{"formula": "RbCaH3", "sg": "Pm-3m", "xc": "DFT-r2SCAN", "rms displacement along one axis at 0 K (Rb) [Å]": 0.056, "rms displacement along one axis at 0 K (Ca) [Å]": 0.054, "rms displacement along one axis at 0 K (H) [Å]": 0.175}